{"compound": "C54 TiSi₂", "space_group": "Fddd", "system": "-3.6% equibiaxial strain in (001)", "method": "LDA", "minimum optical phonon frequency ω_min at the Γ point (imaginary modes negative) [cm^-1]": 201.8}